Simulation summary

| crystal | symmetry | functional | remark | net magnetic moment [μB per formula unit] |
|---|---|---|---|---|
| LaKSe2 | R-3m | r2SCAN+rVV10 | - | 0.00 |
| W2AcRbO8 | I-4 | hybrid DFT (HSE06) | - | 0.00 |
| ThO(CN2) | Cmcm | DFT (r2SCAN) | - | 0.00 |
| boron subarsenide (B6As) | - | DFT (r2SCAN) | - | 0.00 |
| RuBaSbO6 | P312 | HSE12s | other calculations of this phase find no net moment | 3.00 |
| Ta2MnBa3O9 | P-3m1 | r2SCAN+U | - | 0.00 |
| NbKSe2 | P63/mmc | hybrid DFT (HSE06) | - | 0.00 |
| CrFeCu2S4 | P1 | DFT (r2SCAN) | - | 0.00 |
| CuTe2Cl | P21/c | r2SCAN+rVV10 | - | 0.00 |
| MgKGeSe3 | Cm | DFT (PBE) | - | 0.00 |
| InAl2Fe9 | P-3m1 | HISS | another spin order may be lower | 25.70 |
| Au2PdBa2 | Cmcm | DFT (r2SCAN) | - | 0.00 |
| Nb2CoO6 | P42/mnm | r2SCAN+rVV10 | other calculations of this phase find no net moment | 3.00 |
| Ti2BiO6 | P-31m | r2SCAN+rVV10 | - | 0.00 |
| pyrolusite (MnO2) | - | hybrid DFT (HSE06) | - | 0.00 |
| YTlS2 | P63/mmc | DFT (r2SCAN) | - | 0.00 |